Q: What does MACE-MPA-0 (machine-learned potential) give for Ta4Ge3P (space group C2)?
A: The cell volume V is 272.4 Å³ and the number of formula units Z is 2.

Task: estimate the PBEsol+D3(BJ) result for ZnMg3STe3 (space group R3m).
Answer: conventional cell volume (hexagonal axes) 687.9 Å³ and number of formula units Z 3

Task: estimate the r2SCAN result for Ga2AuCuSe4 (space group I-42m).
Answer: volume of the unit cell 370.4 Å³, number of formula units Z 2 and volume per atom 23.15 Å³

Q: What does PBE+U give for CuCrO5P (space group C2/c)?
A: The unit cell volume (Z = 4) is 349.4 Å³.

Q: What does PBEsol give for Sn2Ir (space group Fm-3m)?
A: The unit-cell volume (12 atoms) is 255.9 Å³ and the volume per atom is 21.33 Å³.

Q: What does SevenNet-l3i5 (machine-learned potential) give for CrCo2PdN (space group P4/mmm)?
A: The unit cell volume (Z = 1) is 54.90 Å³.

Task: estimate the PBE result for InGaN2 (space group I-42d).
Answer: conventional cell volume 220.3 Å³ and number of formula units Z 4

Q: What does r2SCAN give for Y2Pd12Ga7 (space group P-3)?
A: The unit cell volume is 347.1 Å³ and the number of formula units Z is 1.

Q: What does r2SCAN+rVV10 give for LiN3 (lithium azide) (space group C2/m)?
A: The unit cell volume (Z = 2) is 83.28 Å³.

Task: estimate the r2SCAN result for V2W (space group P-3m1).
Answer: unit cell volume 42.40 Å³ and number of atoms in the cell 3

Task: estimate the r2SCAN result for OsYbB2 (space group Pnma).
Answer: unit cell volume (Z = 4) 192.0 Å³ and volume per atom 12.00 Å³

Q: What does AM05 give for ZrO2 (space group P42/nmc)?
A: The unit cell volume is 66.78 Å³, the number of formula units Z is 2 and the volume per atom is 11.13 Å³.